DFT results

## perovskite SrIrO3 (Pnma)
SevenNet-l3i5 (machine-learned potential) results
cell volume (Z = 4): 254.7 Å³

## PdPtCu₂ (#225)
r²SCAN results
cell volume (16 atoms): 213.0 Å³
volume per atom: 13.31 Å³

## Zn₃CdO₄ (#215)
SevenNet-0 (machine-learned potential) results
volume of the unit cell: 107.8 Å³
number of formula units Z: 1

## WMoN (#119)
PET-OMAD-S (machine-learned potential) results
unit cell volume (12 atoms): 142.3 Å³

## LiPH₂ (#44)
r2SCAN+rVV10 results
volume of the unit cell (Z = 2): 116.0 Å³
volume per atom: 14.50 Å³

## WMo₅ (#12)
r²SCAN results
unit cell volume (Z = 2): 188.2 Å³

## Fe₂TlS₂ (#139)
PET-OMat-S (machine-learned potential) results
unit cell volume: 180.5 Å³
number of atoms in the cell: 10
volume per atom: 18.05 Å³

## LiCrO₂ (lithium chromite) (#12)
PBE+U results
conventional cell volume (8 atoms): 73.04 Å³
volume per atom: 9.130 Å³

## beta-dialuminium titanium pentaoxide (#63)
HSE06 results
volume of the unit cell: 323.2 Å³
number of atoms in the cell: 32
volume per atom: 10.10 Å³

## RuPd₂Ni₃Si₃ (#38)
PET-OMat-S (machine-learned potential) results
cell volume V (Z = 2): 226.1 Å³
volume per atom: 12.56 Å³

## Cd₃Hg₃S₄Se₂ (#1)
HSE06 results
conventional cell volume (Z = 1): 323.3 Å³

## clinoenstatite (magnesium metasilicate)
SevenNet-l3i5 (machine-learned potential) results
cell volume V (Z = 8): 431.6 Å³
volume per atom: 10.79 Å³

## ordered Cd₀.₅Hg₀.₅Se₀.₅Te₀.₅ (#119)
MACE-MPA-0 (machine-learned potential) results
unit cell volume: 1081 Å³
number of atoms in the cell: 32
volume per atom: 33.78 Å³

## NbPtGe (Pnma)
PBEsol results
cell volume: 188.8 Å³
number of formula units Z: 4

## Rb2LiAlH6 (P-3m1)
PET-MAD-S 1.6 (machine-learned potential) results
cell volume V: 145.8 Å³
number of formula units Z: 1

## Cs₂PdSe₂ (#71)
PBEsol results
volume of the conventional unit cell (10 atoms): 311.3 Å³